First-principles data

A (100) film of InPt$_{2}$Mg (film thickness ca. 8 Å, Miller indices {110} in the underlying tetragonal lattice, Sn substitution at the outermost In positions) was studied in MS-PBEl, where its work function equals 4.16 eV.

Ta$_{5}$B$_{2}$As(001) surface [I4/mcm, #140] was studied in r2SCAN meta-GGA, where its work function equals 4.31 eV.

Within HSE06 hybrid DFT, AgCo$_{4}$Se$_{8}$(001) surface [F$\bar{4}$3m, #216] (10.0-Å-thick slab) is found to have a work function of 5.78 eV.

FeSc$_{2}$Si$_{2}$(010) surface [C2/m, #12] (outermost layer FeSc2Si2, subsurface FeSc2Si2) was studied in r2SCAN meta-GGA, where its work function equals 4.00 eV.

Within r2SCAN meta-GGA, the (10-11) surface of TiNb3S6 [P6322] (ending in S over Nb, S, S, Nb, S and Ti) is found to have a work function of 4.22 eV.

The (331) surface of Gd2V2O7 [Fd-3m] (ending in O over O, 2 Gd (out of Gd3VO4) and O) was studied in r2SCAN meta-GGA, where its work function equals 4.24 eV.

ScLaSe$_{2}$(11$\bar{2}$0) surface [R$\bar{3}$m, #166] (4.0-Å-thick slab) was studied in HSE12s, where its work function equals 2.67 eV.

Within r2SCAN meta-GGA, GaCo$_{5}$(110) surface [C2/m, #12] (outermost layer a half layer of Ga, subsurface Co) is found to have a work function of 4.54 eV.

IrCaO$_{4}$(11$\bar{1}$) surface [P2$_{1}$, #4] (outermost layer a half layer of O, subsurface O, O and O) was studied in r2SCAN meta-GGA, where its work function equals 5.64 eV.

A (101) film of MgBa (approximately 12 Å thick) was studied in v2-sregTM, where its work function equals 2.55 eV.

Within r2SCAN meta-GGA, the (10-11) surface of Zr5MnSb3 [P-62m] (ending in Zr over Sb) is found to have a work function of 3.62 eV.

Ga$_{8}$Pd$_{6}$Mg(0001) surface [R$\bar{3}$, #148] (10.3-Å-thick slab) was studied in DFT (PBEsol), where its work function equals 4.46 eV.

Within r2SCAN meta-GGA, the (301) surface of Sc2Hf5Nb3C10 [C2/m] is found to have a work function of 3.98 eV.

Pb$_{3}$Se$_{4}$(01$\bar{1}$5) surface [R$\bar{3}$m, #166] was studied in r²SCAN+rVV10, where its work function equals 4.53 eV.

A (100)-oriented surface of dinickel boride (Ni$_{2}$B) [Fm$\bar{3}$m, #225] (non-spin-polarized) was studied in r2SCAN meta-GGA, where its work function equals 5.44 eV.

Al$_{2}$ZnHf(101) surface [P4/mmm, #123] was studied in r2SCAN meta-GGA, where its work function equals 4.06 eV.

Within r2SCAN meta-GGA, the (100) surface of Ti4NbN4 [I4/m] (13.3 Å film) is found to have a work function of 2.84 eV.

Within r2SCAN meta-GGA, Pb$_{3}$AgSc$_{5}$(0001) surface [P6$_{3}$/mcm, #193] is found to have a work function of 3.22 eV.

Within r2SCAN meta-GGA, InHf$_{3}$O(102) surface [Cmcm, #63] is found to have a work function of 4.05 eV.

The (001) surface of Ca3Ga5 [Cmcm] (ending in Ca over Ga) was studied in r2SCAN meta-GGA, where its work function equals 2.95 eV.

The (01-18) surface of TiNb4Mo3 [R-3m] was studied in DFT (PBEsol), where its work function equals 4.60 eV.

ReLuN$_{3}$(001) surface [Pnma, #62] was studied in r2SCAN meta-GGA, where its work function equals 3.79 eV.

NiMgSi(100) surface [P4/nmm, #129] (7.7-Å-thick slab) was studied in r2SCAN meta-GGA, where its work function equals 4.39 eV.

Within DFT (PBEsol), the (11-20) surface of Rh3Sn4 [R-3m] (10.2 Å film) is found to have a work function of 4.48 eV.